Simulation summary

BiFeMg2O6 (space group #146); r2SCAN+U; root-mean-square displacement of Bi along one axis at 0 K 0.026 Å; root-mean-square displacement of Mg along one axis at 0 K 0.049 Å; root-mean-square displacement of Fe along one axis at 0 K 0.039 Å; root-mean-square displacement of O along one axis at 0 K 0.053 Å
AlBiCl6 (space group #14); r2SCAN+rVV10; root-mean-square displacement of Bi along one axis at 0 K 0.041 Å; root-mean-square displacement of Al along one axis at 0 K 0.059 Å; root-mean-square displacement of Cl along one axis at 0 K 0.068 Å